1. 2H-CuAlO2 (space group P63/mmc), electrons: PBEsol on HSE06 bands drift mobility μd at room temperature 130 cm² V⁻¹ s⁻¹, 300 K thermoelectric weighted mobility (μW) 90 cm² V⁻¹ s⁻¹, D(300 K) 3.4 cm²/s, carrier momentum relaxation time τm at room temperature 51 fs, percent of resistivity from LA and TA phonons (rounded to the nearest 5%) 20, transport effective mass at room temperature 0.71 mₑ
2. chalcopyrite silver aluminum selenide, p-type conduction: PBEsol on HSE06 bands + spin-orbit coupling (remark: Along at least one direction, the mobility isn't converged) drift mobility μd at room temperature 39 cm² V⁻¹ s⁻¹, 300 K thermoelectric weighted mobility (μW) 64 cm² V⁻¹ s⁻¹, D(300 K) 1.0 cm²/s, carrier momentum relaxation time τm at room temperature 20 fs, transport effective mass at room temperature 0.91 mₑ, DOS effective mass including valley degeneracy at room temperature 1.4 mₑ